DFT results

Q: What does r2SCAN give for Ag₅Al₄ (space group P1̄)?
A: The G is 45 GPa and the E-modulus is 118 GPa.

Task: estimate the r2SCAN result for CuZn₂AsO₆ (space group C2/c).
Answer: G 55.2 GPa, E-modulus 149 GPa, Poisson's ratio (μ) 0.35, volumetric mass density 5.81 g/cm^3, B 164 GPa and universal anisotropy index A^U 2.0

Task: estimate the r2SCAN result for Sr₂Ag₃Ge (space group Pmm2).
Answer: G 20.2 GPa, E-modulus 52.6 GPa, Poisson's ratio (μ) 0.30, volumetric mass density 6.10 g/cm^3, B 39.7 GPa and universal anisotropy index A^U 0.82

Task: estimate the r2SCAN result for NiRhZnIn (space group Pmmm).
Answer: G 68.4 GPa, E-modulus 180 GPa, Poisson's ratio (μ) 0.32, volumetric mass density 9.96 g/cm^3, B 165 GPa and universal anisotropy index A^U 1.5

Q: What does r2SCAN give for Be₅TiN₄ (space group R3m)?
A: The G is 176 GPa and the E-modulus is 420 GPa.

Task: estimate the r2SCAN+rVV10 result for (H₃O)₄PtHfF₁₂ (space group P1̄).
Answer: G 10 GPa and E-modulus 25 GPa

Q: What does r2SCAN give for GaRuF₆ (space group R3̄)?
A: The G is 38.6 GPa, the E-modulus is 91.1 GPa, the Poisson's ratio (μ) is 0.18, the volumetric mass density is 4.97 g/cm^3, the B is 43.6 GPa and the universal anisotropy index A^U is 3.7.

Q: What does r2SCAN give for CaMn₂AsN (space group Cmcm)?
A: The G is 52.9 GPa, the E-modulus is 128 GPa, the Poisson's ratio (μ) is 0.21, the volumetric mass density is 4.98 g/cm^3, the B is 72.6 GPa and the universal anisotropy index A^U is 0.24.

Q: What does r2SCAN give for ZrTiSi2Se2 (space group P4mm)?
A: The G is 44.8 GPa, the E-modulus is 106 GPa, the Poisson's ratio (μ) is 0.18, the volumetric mass density is 5.40 g/cm^3, the B is 17.9 GPa and the universal anisotropy index A^U is 16.

Task: estimate the r2SCAN result for MnAl₂Ge (space group Cmcm).
Answer: G 73 GPa and E-modulus 177 GPa

Task: estimate the r2SCAN result for NiAs-type chromium(II) telluride.
Answer: G 20.3 GPa, E-modulus 55.2 GPa, Poisson's ratio (μ) 0.36, volumetric mass density 6.28 g/cm^3, B 65.4 GPa and universal anisotropy index A^U 0.19
As measured, it has a bulk modulus of 45.2 GPa.

Task: estimate the r2SCAN result for BaFeNiAs₂ (space group I4̄m2).
Answer: G 33.9 GPa, E-modulus 86.9 GPa, Poisson's ratio (μ) 0.28, volumetric mass density 6.48 g/cm^3, B 66.5 GPa and universal anisotropy index A^U 0.75

Q: What does r2SCAN give for La₂Ru₂Sn₂N (space group C2/m)?
A: The G is 41.0 GPa, the E-modulus is 107 GPa, the Poisson's ratio (μ) is 0.30, the volumetric mass density is 7.96 g/cm^3, the B is 90.4 GPa and the universal anisotropy index A^U is 0.77.

Task: estimate the r2SCAN result for Zr₂CoCuSn₂ (space group I4̄2d).
Answer: G 75 GPa and E-modulus 189 GPa

Q: What does r2SCAN give for Fe₃B₂ (space group P4/mbm) (ISPIN = 1)?
A: The G is 137 GPa and the E-modulus is 361 GPa.

Task: estimate the r2SCAN result for Ca₃Ni₈Zn (space group R3m).
Answer: G 45.4 GPa, E-modulus 120 GPa, Poisson's ratio (μ) 0.32, volumetric mass density 6.39 g/cm^3, B 112 GPa and universal anisotropy index A^U 0.15

Task: estimate the r2SCAN+rVV10 result for BiIn₃Te₄ (space group I4/mmm).
Answer: G 14.4 GPa, E-modulus 39.1 GPa, Poisson's ratio (μ) 0.36, volumetric mass density 7.13 g/cm^3, B 46.9 GPa and universal anisotropy index A^U 0.72

Task: estimate the r2SCAN result for 1T-platinum disulphide.
Answer: G 23 GPa and E-modulus 57 GPa

Q: What does r2SCAN+rVV10 give for C₂H₁₂F₆N₂O₆P₂U₂ (space group P1̄)?
A: The G is 15.7 GPa, the E-modulus is 41.6 GPa, the Poisson's ratio (μ) is 0.33, the volumetric mass density is 4.30 g/cm^3, the B is 37.3 GPa and the universal anisotropy index A^U is 3.0.

Task: estimate the r2SCAN result for YMgGe (space group Pnma).
Answer: G 50.8 GPa, E-modulus 123 GPa, Poisson's ratio (μ) 0.21, volumetric mass density 4.67 g/cm^3, B 70.5 GPa and universal anisotropy index A^U 0.23

Q: What does r2SCAN+rVV10 give for LaTa₂O₆ (space group C2/m)?
A: The G is 65 GPa and the E-modulus is 169 GPa.

Task: estimate the r2SCAN+rVV10 result for Zr₄Sb₃ (space group I4̄3d).
Answer: G 61 GPa and E-modulus 156 GPa

Task: estimate the r2SCAN result for Ni₂AgZn₃ (space group P4/mmm).
Answer: G 47.7 GPa, E-modulus 128 GPa, Poisson's ratio (μ) 0.35, volumetric mass density 9.04 g/cm^3, B 138 GPa and universal anisotropy index A^U 2.0

Task: estimate the r2SCAN result for Hf₃TiC₂Se₂ (space group P3m1).
Answer: G 120 GPa, E-modulus 291 GPa, Poisson's ratio (μ) 0.21, volumetric mass density 10.4 g/cm^3, B 167 GPa and universal anisotropy index A^U 0.05

Task: estimate the r2SCAN+rVV10 result for Ge₃SeS₂ (space group P2₁/m).
Answer: G 20.8 GPa, E-modulus 50.8 GPa, Poisson's ratio (μ) 0.22, volumetric mass density 4.60 g/cm^3, B 27.2 GPa and universal anisotropy index A^U 1.2

Task: estimate the r2SCAN result for La₄Ru₃ (space group C2/m).
Answer: G 12.4 GPa, E-modulus 34.8 GPa, Poisson's ratio (μ) 0.41, volumetric mass density 8.25 g/cm^3, B 60.6 GPa and universal anisotropy index A^U 1.1

Task: estimate the r2SCAN result for Mg₅Se₄S (space group Immm).
Answer: G 48.3 GPa, E-modulus 117 GPa, Poisson's ratio (μ) 0.21, volumetric mass density 3.92 g/cm^3, B 68.6 GPa and universal anisotropy index A^U 0.01

Q: What does r2SCAN give for ScTiRh₆ (space group P4/mmm)?
A: The G is 111 GPa, the E-modulus is 286 GPa, the Poisson's ratio (μ) is 0.29, the volumetric mass density is 10.3 g/cm^3, the B is 224 GPa and the universal anisotropy index A^U is 0.60.

Q: What does r2SCAN give for Li₅Ba₆Cu₅MgGe₄Si₂S₂₄ (space group P1)?
A: The G is 27 GPa and the E-modulus is 67 GPa.

Q: What does r2SCAN+rVV10 give for Al₆As₄S₃ (space group Cmc2₁)?
A: The G is 31 GPa and the E-modulus is 78 GPa.

Task: estimate the r2SCAN result for NbNi₃ (space group Pmmn).
Answer: G 84 GPa and E-modulus 225 GPa

Q: What does r2SCAN+rVV10 give for Pt₂GaSb (space group P6̄m2)?
A: The G is 47 GPa and the E-modulus is 129 GPa.